Calculated properties

We ran r²SCAN on HfTa2Co2CuInSn2 in P3m1 and found that its modulus of elasticity in shear is 85.6 GPa and its modulus of elasticity is 217 GPa.
When La3SbP2 in Immm is calculated with r2SCAN+rVV10, the modulus of elasticity in shear is 41.8 GPa, the modulus of elasticity is 104 GPa, the Poisson's ratio is 0.25, the volumetric mass density is 5.54 g/cm^3, the inverse volume compressibility is 68.9 GPa and the elastic anisotropy (universal index) is 0.88.
We ran r²SCAN on merwinite (Ca3MgSi2O8) and found that its modulus of elasticity in shear is 56 GPa and its modulus of elasticity is 143 GPa.
We ran r²SCAN on Co3GaC in Pm-3m and found that its modulus of elasticity in shear is 110 GPa and its modulus of elasticity is 282 GPa.
We ran r²SCAN on BiOsO4 in C2/c and found that its modulus of elasticity in shear is 67 GPa and its modulus of elasticity is 165 GPa.
When Pd4InGe in Pmc21 is calculated with r²SCAN, the modulus of elasticity in shear is 45 GPa and the modulus of elasticity is 123 GPa.
We ran r²SCAN on WPt5Cu2 in I4/mmm and found that its modulus of elasticity in shear is 86.8 GPa, its modulus of elasticity is 233 GPa, its Poisson's ratio is 0.34, its volumetric mass density is 18.6 g/cm^3, its inverse volume compressibility is 243 GPa and its elastic anisotropy (universal index) is 0.71.
We ran r²SCAN on MgCo2S4 in Fd-3m and found that its modulus of elasticity in shear is 47 GPa and its modulus of elasticity is 122 GPa.
When Sc3InO in Imma is calculated with r²SCAN, the modulus of elasticity in shear is 63.6 GPa, the modulus of elasticity is 157 GPa, the Poisson's ratio is 0.23, the volumetric mass density is 4.92 g/cm^3, the inverse volume compressibility is 96.3 GPa and the elastic anisotropy (universal index) is 0.12.
When MgAgAs-type ErAuSn is calculated with r²SCAN, the modulus of elasticity in shear is 48.9 GPa, the modulus of elasticity is 125 GPa, the Poisson's ratio is 0.28, the volumetric mass density is 11 g/cm^3, the inverse volume compressibility is 93.7 GPa and the elastic anisotropy (universal index) is 0.09.
When MgZr3O in Cmcm is calculated with r²SCAN, the modulus of elasticity in shear is 67.7 GPa, the modulus of elasticity is 168 GPa, the Poisson's ratio is 0.24, the volumetric mass density is 5.63 g/cm^3, the inverse volume compressibility is 107 GPa and the elastic anisotropy (universal index) is 0.12.
When Ba6Mg23In in Fm-3m is calculated with r²SCAN, the modulus of elasticity in shear is 14.7 GPa, the modulus of elasticity is 37.1 GPa, the Poisson's ratio is 0.27, the volumetric mass density is 2.74 g/cm^3, the inverse volume compressibility is 26.5 GPa and the elastic anisotropy (universal index) is 0.00.
When HfNiCuZn in F-43m is calculated with r²SCAN, the modulus of elasticity in shear is 39.9 GPa, the modulus of elasticity is 110 GPa, the Poisson's ratio is 0.38, the volumetric mass density is 10.9 g/cm^3, the inverse volume compressibility is 156 GPa and the elastic anisotropy (universal index) is 0.48.
When LaV3O9 in C2221 is calculated with r²SCAN, the modulus of elasticity in shear is 19.4 GPa, the modulus of elasticity is 49.9 GPa, the Poisson's ratio is 0.29, the volumetric mass density is 3.44 g/cm^3, the inverse volume compressibility is 36.6 GPa and the elastic anisotropy (universal index) is 2.1.
When WNiB2 in Cmcm is calculated with r²SCAN, the modulus of elasticity in shear is 181 GPa and the modulus of elasticity is 458 GPa.
We ran r²SCAN on Ti45Se16 in C2/m and found that its modulus of elasticity in shear is 69.8 GPa, its modulus of elasticity is 177 GPa, its Poisson's ratio is 0.27, its volumetric mass density is 5.65 g/cm^3, its inverse volume compressibility is 128 GPa and its elastic anisotropy (universal index) is 0.20.
We ran r²SCAN on CaLa11 in P6/mmm and found that its modulus of elasticity in shear is 15.0 GPa, its modulus of elasticity is 37.3 GPa, its Poisson's ratio is 0.24, its volumetric mass density is 5.74 g/cm^3, its inverse volume compressibility is 23.9 GPa and its elastic anisotropy (universal index) is 0.18.
When Cu2TiSe3 in P21/m is calculated with r2SCAN+rVV10, the modulus of elasticity in shear is 18.8 GPa, the modulus of elasticity is 47.7 GPa, the Poisson's ratio is 0.27, the volumetric mass density is 5.65 g/cm^3, the inverse volume compressibility is 27.2 GPa and the elastic anisotropy (universal index) is 4.4.
We ran r2SCAN+U on spinel Ni2GeO4 and found that its modulus of elasticity in shear is 91 GPa and its modulus of elasticity is 239 GPa.
When Ba2ZnSi2O7 in C2/c is calculated with r²SCAN, the modulus of elasticity in shear is 36 GPa and the modulus of elasticity is 95 GPa.
When CoRh2Te6 in C2/m is calculated with r2SCAN+rVV10, the modulus of elasticity in shear is 22.4 GPa, the modulus of elasticity is 59.3 GPa, the Poisson's ratio is 0.32, the volumetric mass density is 8.07 g/cm^3, the inverse volume compressibility is 50.5 GPa and the elastic anisotropy (universal index) is 1.7.
We ran r²SCAN on Ca3Au4Al2 in C2/m and found that its modulus of elasticity in shear is 23.4 GPa, its modulus of elasticity is 62.8 GPa, its Poisson's ratio is 0.34, its volumetric mass density is 8.02 g/cm^3, its inverse volume compressibility is 64.1 GPa and its elastic anisotropy (universal index) is 0.76.
We ran r2SCAN+U on MnAlF5 in C2/c and found that its modulus of elasticity in shear is 42.2 GPa, its modulus of elasticity is 108 GPa, its Poisson's ratio is 0.28, its volumetric mass density is 3.50 g/cm^3, its inverse volume compressibility is 76.3 GPa and its elastic anisotropy (universal index) is 3.0. When MnAlF5 (Ama2) is measured, the density is 3.52 g/cm³ (pycnometry).
We ran r²SCAN on ZnMoS4 in I-4 and found that its modulus of elasticity in shear is 12 GPa and its modulus of elasticity is 30 GPa.